DFT results

r²SCAN + SOC predicts that p-type transport in rhombohedral UO2F2 (#166) has a highest power factor over relaxation time (300 K) of 7.6 ×10¹⁰ W/(m K² s), a highest power factor over relaxation time (600 K) of 18 ×10¹⁰ W/(m K² s) and a highest power factor over relaxation time (900 K) of 23 ×10¹⁰ W/(m K² s). r²SCAN + SOC gives electrons as charge carriers in monoclinic ZrSe2S (#11) (remark: The undoped crystal's own electrons and holes change the coefficient by 10 μV/K or more up to 10¹⁹ per cm³ at 900 K, and the second set's often at heavier doping and lower temperature too. Those values hang on the gap, and on giving electrons and holes the same relaxation time. r2SCAN usually makes a gap too narrow. HSE06 gives these bands a gap of 1.25 eV) a highest power factor over relaxation time (300 K) of 22 ×10¹⁰ W/(m K² s), a highest power factor over relaxation time (600 K) of 74 ×10¹⁰ W/(m K² s) and a highest power factor over relaxation time (900 K) of 130 ×10¹⁰ W/(m K² s).